DFT results

r2SCAN gives hexagonal LiMnN2 in P63/mmc, No. 194 a magnetic moment per formula unit of 0.00 μB.